Simulation summary

[r²SCAN] LaSc2O4 (Cmcm): unit cell volume (Z = 4) = 356.4 Å³
[PBEsol] Hg3Zn2CdS3Se3 (Cm, no. 8): unit cell volume = 594.9 Å³, number of atoms in the cell = 24
[HSE06+D3] C28H10F8Te4 (P21/c): unit cell volume (Z = 2) = 1286 Å³
[PBE] Cu2CdZnO4 (Cm, no. 8): cell volume V (16 atoms) = 208.8 Å³
[LDA] NiSe2 (nickel diselenide) (P-3m1, no. 164): cell volume V = 52.31 Å³, number of formula units Z = 1
[r2SCAN+U] La2PuO6 (Immm, no. 71): volume of the unit cell = 255.2 Å³, number of formula units Z = 2, volume per atom = 14.18 Å³
[r²SCAN] Ca4RhP (P4/mmm, no. 123): cell volume (6 atoms) = 163.6 Å³, volume per atom = 27.26 Å³
[PBEsol] Na2Li2RhO4 (C2/m, no. 12): unit cell volume (18 atoms) = 197.9 Å³
[HSE06] Pb2Ta2O7 (C2/m): cell volume (Z = 2) = 401.1 Å³
[HSE06] Sn5Si (Cmc21, no. 36): unit cell volume (Z = 4) = 837.9 Å³
[BEEF-vdW] W2O2I7Br (P1, no. 1): unit cell volume = 423.1 Å³, number of formula units Z = 1
[PBEsol] W3Mo (P2/m): unit-cell volume = 62.53 Å³, number of atoms in the cell = 4, volume per atom = 15.63 Å³
[MACE-MPA-0 (machine-learned potential)] BaCdO2 (P3121, no. 152): conventional cell volume (12 atoms) = 246.8 Å³
[SevenNet-l3i5 (machine-learned potential)] Au2Ni2SnSb (I4mm, no. 107): unit cell volume (Z = 2) = 215.2 Å³, volume per atom = 17.93 Å³
[HSE06] In5Ta5O4(CN2)F20 (P4/nmm): unit-cell volume = 1538 Å³, number of formula units Z = 2
[rev-vdW-DF2] Zn2SSe (Cm): unit cell volume = 347.6 Å³, number of formula units Z = 4